Calculated properties

Ca5C2Se in Cm, monoclinic was studied in r2SCAN, where its elastic constant (C11) equals 49.4 GPa, its elastic constant (C12) equals 17.6 GPa, its elastic constant (C13) equals 16.4 GPa, its elastic constant (C22) equals 58.5 GPa, its elastic constant (C23) equals 8.8 GPa and its elastic constant (C33) equals 58.1 GPa.
Within HSE06, Y3Zr(PO4)4 in P1, triclinic is found to have a computed least direct gap of 2.73 eV.